| formula | symmetry | functional | remark | enthalpy of formation [eV/atom] |
|---|---|---|---|---|
| KTl2InBr6 | R-3 | r2SCAN+rVV10 | - | -1.17 |
| YNiC2 | Amm2 | r²SCAN | - | -0.44 |
| Ca6IrZn | Amm2 | r²SCAN | - | -0.22 |
| Y2Mn2Ga2B | C2/m | HSE06 | doubtful: it includes the strain energy of another functional's geometry | 0.18 |
| Ti2AgIn3 | P4/mmm | r²SCAN | - | -0.17 |
| C13H12Cl2N4OPb | P-1 | r2SCAN+rVV10 | - | -0.17 |
| AgSbS | Pnma | HSE06 | - | -0.16 |
| Pd3Ge | I4/mcm | r²SCAN | - | -0.42 |
| SrPuF5 | C2/c | r²SCAN | - | -4.15 |
| ZrW2O8 | P2_13 | r2SCAN+rVV10 | - | -2.65 |
| Rh5GeSi2 | Pbam | r²SCAN | - | -0.65 |
| CuFeSe2 | P-42m | PBE | - | -0.29 |